Calculated properties

Compound	Space group	Theory	Remark	Heat of formation [eV atom⁻¹]
CrCo2Sn	Fm-3m	DFT (PBEsol)	-	0.03
LaAuCu2	R3m	SevenNet-l3i5 (machine-learned potential)	-	-0.35
CsNa2CuO2	I4/mmm	WC	-	-1.20
LaRh2P2	P4/nmm	SevenNet-l3i5 (machine-learned potential)	-	-1.16
MnZn3	P6_3/mmc	r2SCAN meta-GGA	-	-0.10
Zr3As2	Pnma	r2SCAN meta-GGA	-	-1.20
RbKAgP	P2_1/m	PBEsol+D3	-	-0.31
C16H18O4	P2_1/c	r²SCAN+rVV10	-	-0.23
Fe2ZrGa2	I4/mmm	AM05	doubtful: it includes the strain energy of another functional's geometry	-0.29
Mn2(HPO3)F2	Pnma	r²SCAN+U	-	-2.32
SnNb(PO4)3	R3c	r2SCAN meta-GGA	-	-2.43
Y2ScPt2	P4/mbm	r2SCAN meta-GGA	-	-1.12
Hg4Se3Te	R-3m	r2SCAN meta-GGA	-	-0.10
Sc2CuGa2	P4/mbm	DFT (PBEsol)	-	-0.53
HfCoPdIn	P-43m	DFT-LDA	doubtful: it includes the strain energy of another functional's geometry	-0.53
Ca2YCu2	P4/mbm	r2SCAN meta-GGA	-	-0.06